DFT results

Q: What does r2SCAN+rVV10 give for Sb(CH3)(N3)2 [No. 2]?
A: The calculated bandgap is 2.96 eV.

Task: estimate the r2SCAN result for Ga12NiDy4 [No. 229] (remark: 4f levels left out).
Answer: calculated bandgap 0.00 eV